Calculated properties

Compound, Symmetry, Functional, Maximum longitudinal piezoelectric stress coefficient [C/m²], Unsigned hydrostatic piezo coefficient dh [pC/N], Maximum g33 over all directions [mV m/N], Maximum piezoelectric coupling k² for the thickness mode [%]
K2V3O8, P4bm, r2SCAN+U and HSE06, 0.63, 11.7, 322, 10.7